Simulation summary

Calculations on hexagonal SrHf3N4 (space group P63/mmc) with r2SCAN meta-GGA yield a states at the Fermi level of 0.20 per eV per atom.